Bi2FeO5 (P4/nmm)
functional: r2SCAN+U+rVV10
remark: the magnetic order is undecided
largest local moment: 3.61 Bohr magnetons
saturation magnetic polarisation J_s: 0.00 T
magnitude of the spin polarisation P at the Fermi energy: 0.00 %
energy advantage of parallel spin alignment over the best alternative arrangement: -2 meV per magnetic atom

AgTaF6 (C2/m)
functional: DFT-HSE06
calculated smallest direct gap: 5.56 eV
calculated band gap in the presence of spin-orbit coupling: 5.30 eV
calculated smallest direct gap including spin–orbit coupling (SOC): 5.36 eV

wurtzite-kesterite Ag2ZnSiS4
functional: DFT-r2SCAN
dominant Raman mode frequency: 398 cm-1
percent of the area under the Raman spectrum due to the strongest band: 23
scattering efficiency of the strongest Raman-active phonon: 400 ×10⁻⁹ per cm per sr
total Raman scattering efficiency: 1700 ×10⁻⁹ per cm per sr
Tr(ε_∞)/3: 5.81

Ti6AlP2 (P-62m)
functional: DFT-r2SCAN
ε_2^inter(3 eV): 15
ε_2^inter(5 eV): 8.4

Ba3Hf2PbO9 (P-3m1)
functional: PBEsol0
lowest ω_opt(Γ) (< 0 if imaginary): 85.06 cm-1

Ba2HfGeO6 (P4/mmm), +2% [100] uniaxial strain
functional: DFT-PBEsol
c-axis length: 7.871 Å
crystallographic density D_x: 7.757 g/cm^3
mean nearest-neighbour distance: 2.132 Å
shortest bond length from O to its first coordination sphere: 1.847 Å
maximum first-shell O–neighbour separation r_max: 2.081 Å
mean transverse strain ε_trans: -0.443 %

AuCl (I41/amd)
functional: r2SCAN+rVV10 shifted to the HSE06 gap
RI at 589 nm (polarization ⊥ c): 2.48
n (E ∥ c, λ = 589 nm): 2.72

YBiMg2O6 (R3), T = 300 K
functional: DFT-r2SCAN
frequency at 50% cumulative lattice thermal conductivity: 62 cm-1
frequency at 90% cumulative lattice thermal conductivity: 117 cm-1

Cd2BiPO6 (Cmc21)
functional: DFT-PBEsol
remark: doubtful
hole effective mass (harmonic mean over directions): 2.691 m₀

PdSn5 (Fmmm), Co substituting for Pd, 1 in 4
functional: DFT (LDA)
density of states N(E) averaged over approximately E_F ± 0.4 eV: 0.512 states/eV per atom

Sc2Zn16Sn (R3m)
functional: DFT-r2SCAN
bare plasma frequency ω_pl: 4.20 eV
root-mean-square Fermi velocity: 6.71 ×10⁵ m/s
interconnect figure of merit ρλ: 20.1 ×10⁻¹⁶ Ω m²
minimum plasma frequency: 3.86 eV
maximum Drude plasma frequency: 4.81 eV
ρ_0λ along the best axis: 16.8 ×10⁻¹⁶ Ω m²

Ta3CrMo2 (P4/mmm), at the lattice parameters of Ta3WMo2
functional: DFT (LDA)
density of states N(E) averaged over approximately E_F ± 0.2 eV: 0.793 states/eV per atom

Y4Ru3Ga (P4/mmm)
functional: DFT-r2SCAN
real part of the dielectric constant at a wavelength of 633 nm: -3.6
absorptive part ε_2 of the complex permittivity for 633 nm light: 16

SrTaAsO6 (P312), at 300 K
functional: DFT-r2SCAN
upper cut-off frequency enclosing 50% of the integrated spectral thermal conductivity κ(ω) for 100 nm grains: 70 cm-1
upper cut-off frequency enclosing 90% of the integrated spectral thermal conductivity κ(ω) for 100 nm grains: 173 cm-1

Sr2GeMoO6 (P4/mmm)
functional: r2SCAN+rVV10
G-modulus: 107 GPa
elastic modulus (E): 269 GPa

La2AgBi (P4/mmm)
functional: r2SCAN+rVV10
Bi 6s PDOS per atom integrated over occupied states: 1.6
occupied Bi 6s band center relative to the Fermi level: -11.00 eV
Bi 6p PDOS per atom integrated over occupied states: 3.6
occupied Bi 6p band center relative to the Fermi level: -2.54 eV

LaRh2SnSb (P4/nmm)
functional: DFT-r2SCAN
total magnetic moment per atom: 0.0 μB/atom

K3MnRe2O9 (P-3m1)
functional: r2SCAN+U
Mn-site V_zz: -1.30 ×10²¹ V/m²
η_Q(Mn): 0.00
magnitude of C_Q(Mn): 10.4 MHz
highest pure quadrupole resonance frequency of manganese: 3.11 MHz
Re-site V_zz: 0.41 ×10²¹ V/m²
η_Q(Re): 0.00

Cs4Np3O10 (I4/mmm)
functional: r2SCAN+U
hull distance: 70 meV per atom
crystallographic density D_x: 7.38 g/cm^3

Ba5Ag3 (P63/mcm), substitutional Ca on the Ba site (Ca_Ba) (14-fold site), 1 of 20 replaced
functional: GAM
density of states N(E) averaged over approximately E_F ± 0.4 eV: 0.999 states/eV per atom

W4BC (Pca21), 2/2 superlattice
functional: DFT-PBEsol
formation enthalpy: -0.1 eV/atom

Ta4Nb7 (P-1), -1.5% equibiaxial strain in (001)
functional: DFT-r2SCAN
V/N: 18 Å^3/atom

HfSb2 (I4/mcm), (101) surface, 11.3 Å thick film
functional: optPBE-vdW
density of states N(E) averaged over approximately E_F ± 0.2 eV: 0.430 states/eV per atom

perovskite YGaO3 (Pnma)
functional: DFT-r2SCAN
dominant Raman mode frequency: 509 cm-1
percent of the area under the Raman spectrum due to the strongest band: 15
scattering efficiency of the strongest Raman-active phonon: 21 ×10⁻⁹ per cm per sr
total Raman scattering efficiency: 140 ×10⁻⁹ per cm per sr
Tr(ε_∞)/3: 4.20